First-principles data

| crystal | space group | system | functional | remark | result | expt. |
|---|---|---|---|---|---|---|
| LaZn₃As₃ | #62 | - | r2SCAN meta-GGA | - | root mean square displacement (RMSD) of As along the crystallographic a axis at 298 K 0.093 Å; rms displacement of As along the b axis at 298 K 0.089 Å; root-mean-square displacement of arsenic along the c axis at 298 K 0.094 Å | - |
| Na₃BiO₃ | #217 | - | HSE06 hybrid DFT | - | clamped-ion dielectric permittivity ε(∞) 3.19; index of refraction 1.79; Δn 0.000; sub-gap reflectivity R 0.080; αe 11.2 Å³ per formula unit | - |
| SrAgAs | #194 | - | r2SCAN meta-GGA | - | average on-site force constant of Sr 59 N/m; average on-site force constant of Ag 70 N/m; average on-site force constant of As 96 N/m | - |
| melt-quenched amorphous C:H (5 at.% H, mass density 3.457 g cm⁻³) | - | - | r²SCAN+rVV10 | a learned potential made the glass; the glass is under strong stress | cv (harmonic, 500 K) 1.15 kJ/(kg K); cv (harmonic, 600 K) 1.36 kJ/(kg K) | - |
| HfZrS₂Te₂ | - | Ti_Hf in a sheet, 1 of 6 replaced | r2SCAN meta-GGA | - | a 3.799 Å; lattice parameter b 6.589 Å; thickness d from the bottommost to the topmost atom 3.757 Å; average nearest-neighbor distance at the 2-coordinate dopant site 2.460 Å; relative variation of the area per atom -0.838 % | - |
| 1T-TiS₂ | - | - | r²SCAN+rVV10 shifted to the HSE06 gap | - | RI (long-wavelength limit) 3.74; clamped-ion dielectric permittivity ε(∞) 14.0; 589 nm refractive index 4.40; long-wavelength birefringence 0.906; double refraction for 589 nm light 1.128; direct absorption edge (α = 1 μm⁻¹) 1.16 eV | refractive index = 3.7, electronic permittivity = 13.7 (in the basal plane, infrared reflectivity) |
| apatite-type Ba₂La₃Si₃O₁₂F | - | - | r²SCAN+SOC | - | SOC-corrected r2SCAN band gap 5.34 eV | - |
| Ba3SrTa2O9 | P-3m1 | - | r2SCAN meta-GGA | - | E_above_hull 0.0 meV atom⁻¹; cohesive energy Ec 6.57 eV per atom; mass per unit volume 7.16 g/cm^3; spin-orbit-corrected formation energy per atom -3.271 eV per atom | - |
| film of TiSe₂(0001) (P-3m1) on MgO(100) (Fm-3m) | - | - | r²SCAN+rVV10 | this method failed a lab check: work of separation | ideal work of separation (W_sep) 0.417 J/m2 | - |
| Mg₈AuGa₂ | #12 | - | r2SCAN meta-GGA | - | electric field gradient Vzz at Ga 2.50 ×10²¹ V/m²; asymmetry parameter of the electric field gradient at Ga 0.78; absolute value of the nuclear quadrupole coupling constant of gallium 10.4 MHz; highest NQR transition frequency for Ga 5.68 MHz | - |
| RbErZnTe₃ | #63 | - | r²SCAN and r²SCAN+rVV10 | - | highest polar LO phonon frequency 198 cm^-1 | - |
| LiCuAl2Te4 | I-4 | - | HSE06 hybrid DFT | - | calculated smallest valence-to-conduction band separation at the same k-point 2.57 eV; calculated band gap including spin-orbit coupling 2.35 eV | - |